Calculations on Pd5InSi [P4/mmm] with r2SCAN meta-GGA yield an imaginary dielectric function ε2 (interband only) at 0.5 eV of 23, an imaginary dielectric function ε2 (interband only) at 0.75 eV of 27, an imaginary dielectric function ε2 (interband only) at 1 eV of 43, an imaginary dielectric function ε2 (interband only) at 1.25 eV of 23, an imaginary dielectric function ε2 (interband only) at 1.5 eV of 22 and an imaginary dielectric function ε2 (interband only) at 2 eV of 26.
Calculations on RuIrO4 [Pmn21] with SCAN yield a theoretical electronic band gap of 0.0 eV.